DFT results

| crystal | space group | system | theory | calculated energy gap [eV] | expt. |
|---|---|---|---|---|---|
| RbTiIBr4 | C2/m | - | r²SCAN+rVV10 | 1.71 | - |
| Se6 Sn5 | C2/m, no. 12 | - | HSE | 0.00 | - |
| N2 Nb3 | C2/m, no. 12 | - | GGA-PBEsol | 0.00 | - |
| Ba2 Pt1 | R-3m, no. 166 | - | HSE | 0.00 | - |
| In1 O6 W1 Y1 | P42nm, no. 102 | - | HSE | 3.87 | - |
| Ag1 Cu3 Mo2 Nb2 | P4mm, no. 99 | (001) biaxial strain, ε = +1.6% | AM05 | 0.00 | - |
| rutile-type zinc fluoride | - | - | r²SCAN | 4.27 | band gap 7.0 eV |
| Cs2CuPuI6 | C2/m | - | HSE | 2.57 | - |